Computed values

When HfMoSe6Ta (Pm) is calculated with r2SCAN+rVV10, the total spin moment per formula unit is 0.00 μB. When antiperovskite CMn3Zn is calculated with RPBE, the total spin moment per formula unit is 6.84 μB.